{"formula": "AgCuF6", "sg": "R-3", "case": "at 300 K", "xc": "DFT-r2SCAN", "lattice thermal conductivity [W/(m K)]": 9.3, "isotopically pure lattice thermal conductivity [W/(m K)]": 9.3, "lattice thermal conductivity in 100 nm grains [W/(m K)]": 6.6, "lattice thermal diffusivity [mm²/s]": 3.3, "isochoric heat capacity [MJ/(m³ K)]": 2.80, "heat capacity weighted anharmonic linewidth percent of frequency": 1.9}
{"formula": "La5InAl5", "sg": "No. 187", "xc": "DFT-r2SCAN", "phonon energy below which half of the resistivity at 77 K lies [meV]": 8.2}
{"formula": "ScMgB4", "sg": "No. 191", "xc": "DFT-r2SCAN", "colour CIELAB (L*)": 66, "colour CIELAB (a*)": -2, "colour CIELAB (b*)": 6, "colour CIELAB (C*)": 7}
{"formula": "AgRuO4", "sg": "No. 2", "xc": "DFT-r2SCAN", "largest spin moment within a sphere [μB]": 0.57}
{"formula": "Ga3AsTe3", "sg": "No. 160", "xc": "PET-OMAD-S (machine-learned potential)", "formation energy [eV/atom]": 0.05}
{"formula": "NaLaCoWO6", "sg": "No. 4", "case": "temperature: 300 K", "xc": "r²SCAN+U", "cubic forces at classical thermal displacements percent of harmonic": 16, "four phonon percent of heat carrying phonons scattering": 6, "tunnelling percent of conductivity": 15}
{"formula": "YV4Fe8", "sg": "I4/mmm", "xc": "DFT-r2SCAN", "magnetisation [T]": 0.73, "spin polarisation at Fermi level [%]": 46}
{"formula": "La2CuTiO6", "sg": "No. 14", "xc": "r²SCAN+U", "electrons per atom (filled shells, La 5d)": 1.1, "band centre from the valence band top (filled shells, La 5d) [eV]": -3.08, "electrons per atom (filled shells, La 4f)": 0.2, "band centre from the valence band top (filled shells, La 4f) [eV]": -2.07, "electrons per atom (filled shells, Cu 3d)": 9.2, "band centre from the valence band top (filled shells, Cu 3d) [eV]": -3.63}
{"formula": "SrMg3TiN4", "sg": "No. 88", "case": "Ti vacancy", "xc": "r²SCAN with HSE06 band edges", "transition level above valence band (-1/-2) [eV]": 1.82, "transition level below conduction band (-1/-2) [eV]": 1.78, "transition level above valence band (-3/-4) [eV]": 2.38, "transition level below conduction band (-3/-4) [eV]": 1.21}
{"formula": "C8H4FN3O3", "sg": "P-1", "xc": "r²SCAN+rVV10", "electron effective mass [m_e]": 6.60}
{"formula": "Pd3Se2(100)", "sg": "No. 63", "case": "film thickness 5.4 Å", "xc": "DFT (LDA)", "remark": "doubtful", "density of states within about 0.2 eV of the Fermi level [states/eV per atom]": 0.482}
{"formula": "MgHg3S4", "sg": "No. 121", "xc": "DFT-r2SCAN", "formation energy [eV/atom]": -0.56}
{"formula": "SrZrN2", "sg": "R-3m", "xc": "r²SCAN shifted to the HSE06 gap", "calculated onset above band gap [eV]": 0.56, "onset of direct absorption at 10 per μm [eV]": 1.92, "direct absorption at 589 nm [per μm]": 15, "efficiency of an ideal solar cell 0.5 μm thick by direct absorption [%]": 16.9}
{"formula": "Rh5Zn6", "sg": "Immm", "xc": "DFT-r2SCAN", "formation energy [eV/atom]": -0.38}
{"formula": "stillwellite-type BaBAsO5", "case": "conduction-band electrons", "xc": "HSE06 with spin–orbit coupling", "Seebeck coefficient at 900 K (doping 1e+18 per cm³) [μV/K]": -553, "Seebeck coefficient at 900 K (doping 1e+19 per cm³) [μV/K]": -356, "Seebeck coefficient at 900 K (doping 1e+20 per cm³) [μV/K]": -172}
{"formula": "Na2LiInP2", "sg": "No. 72", "xc": "DFT-r2SCAN", "electron effective mass [m_e]": 0.62}
{"formula": "DyAl2C2", "sg": "No. 164", "xc": "DFT-r2SCAN", "remark": "4f moments left out", "magnetic moment [μB/atom]": 0.00}
{"formula": "C18H6Mg3O12", "sg": "No. 148", "xc": "DFT-HSE06", "calculated least direct gap [eV]": 4.36, "calculated band gap with spin-orbit coupling [eV]": 4.33}
{"formula": "AgHgVO4", "sg": "C2", "case": "electrons", "xc": "r²SCAN with spin–orbit coupling", "highest power factor over relaxation time (300 K) [×10¹⁰ W/(m K² s)]": 5.2, "highest power factor over relaxation time (600 K) [×10¹⁰ W/(m K² s)]": 13, "highest power factor over relaxation time (900 K) [×10¹⁰ W/(m K² s)]": 18}
{"formula": "NiSnTe", "sg": "No. 31", "xc": "DFT-r2SCAN", "elastic constant (C11) [GPa]": 127, "elastic constant (C12) [GPa]": 41.7, "elastic constant (C13) [GPa]": 76.2, "elastic constant (C22) [GPa]": 181, "elastic constant (C23) [GPa]": 56.8, "elastic constant (C33) [GPa]": 120}
{"formula": "PrInO3 perovskite", "xc": "r²SCAN shifted to the HSE06 gap", "remark": "4f levels left out", "onset of direct absorption at 1 per μm [eV]": 4.69, "calculated onset above band gap [eV]": 0.48, "onset of direct absorption at 10 per μm [eV]": 5.24, "direct absorption at 589 nm [per μm]": 0.00, "efficiency of an ideal solar cell 0.5 μm thick by direct absorption [%]": 0.0}
{"formula": "Mg4SSe2Te", "sg": "No. 115", "xc": "DFT-PBEsol", "static dielectric constant": 7.5}
{"formula": "AgAuSn4", "sg": "No. 119", "xc": "DFT-r2SCAN", "mean interband ε2 from 800 to 2500 nm": 85}
{"formula": "ScVO2(SeO3)2", "sg": "P21/c", "experiment": "density = 3.938 g/cm³ (α, calculated from X-ray cell)", "xc": "DFT-r2SCAN", "shear modulus [GPa]": 29.7, "Young's modulus [GPa]": 70.5, "Poisson ratio": 0.19, "density [g/cm³]": 3.89, "hydrostatic bulk modulus [GPa]": 37.3, "universal anisotropy index": 0.28}